DFT results

When a Cr3C(010)/InSe(0001) [P-6m2] junction is calculated with r2SCAN+rVV10, the minimum atom–atom distance between film and substrate is 2.35 Å and the interface dipole is -0.46 eV. When CaCdS3Sr (space group C2/c, #15) (in the SrCaMgS3 lattice) is calculated with M08-HX, the calculated direct band gap is 5.855 eV.